Calculated properties

| Formula | Symmetry | Method | Mean atomic volume [Å^3/atom] |
|---|---|---|---|
| β-germanium(IV) nitride | P63/m | r²SCAN | 12 |